Formula; Symmetry; Theory; Spectral position of the reflectivity minimum [nm]; Reflectance at the local minimum of the reflection spectrum [%]
Y6PTe3Se2; C2/m; r2SCAN+rVV10; 410; 19
MgZn3Al2; C2/c, No. 15; r2SCAN; 570; 78
CrMnGa; I4mm, No. 107; r2SCAN; 440; 45
MgAg9In2; P4/mmm, No. 123; r2SCAN; 460; 58